First-principles data

With PBEsol, we obtain for AlB4P3As2 (R3m, no. 160) (at 6 GPa) a lowest zone-center optical phonon frequency (negative if imaginary) of 77.18 cm-1.

Calculations on ZnSnBiSb (R3m, no. 160) with r²SCAN+rVV10 (remark: metallic, and in good metals electrons carry most of the heat) yield a K/G of 2.39, a speed of sound (longitudinal) of 3.25 km s⁻¹, a S-wave velocity V_S of 1.68 km s⁻¹, a Debye sound velocity v_D of 1.88 km s⁻¹, a Debye temperature θ_D of 176 K and a lower limit of lattice thermal conductivity of 0.36 W/m-K.